Computed values

r²SCAN+SOC run on Sr4PtO6 in R-3c, electrons finished: thermoelectric power at 600 K and a carrier density of 1e+18 cm⁻³ = -810 μV K⁻¹, thermoelectric power at 600 K and a carrier density of 1e+19 cm⁻³ = -611 μV K⁻¹, thermoelectric power at 600 K and a carrier density of 1e+20 cm⁻³ = -413 μV K⁻¹, thermoelectric power at 600 K and a carrier density of 1e+21 cm⁻³ = -213 μV K⁻¹
HSE06+SOC run on InGa3N4 in P3m1, holes finished: thermoelectric power at 600 K and a carrier density of 1e+18 cm⁻³ = 687 μV K⁻¹, thermoelectric power at 600 K and a carrier density of 1e+19 cm⁻³ = 488 μV K⁻¹, thermoelectric power at 600 K and a carrier density of 1e+20 cm⁻³ = 290 μV K⁻¹, thermoelectric power at 600 K and a carrier density of 1e+21 cm⁻³ = 95 μV K⁻¹
HSE06+SOC run on Cu2In2SiS6 in Cc, electrons finished: thermoelectric power at 600 K and a carrier density of 1e+18 cm⁻³ = -407 μV K⁻¹, thermoelectric power at 600 K and a carrier density of 1e+19 cm⁻³ = -217 μV K⁻¹, thermoelectric power at 600 K and a carrier density of 1e+20 cm⁻³ = -75 μV K⁻¹
HSE06+SOC run on MgSnO3 in I4/mcm, holes finished: thermoelectric power at 600 K and a carrier density of 1e+18 cm⁻³ = 857 μV K⁻¹, thermoelectric power at 600 K and a carrier density of 1e+19 cm⁻³ = 659 μV K⁻¹, thermoelectric power at 600 K and a carrier density of 1e+20 cm⁻³ = 460 μV K⁻¹, thermoelectric power at 600 K and a carrier density of 1e+21 cm⁻³ = 261 μV K⁻¹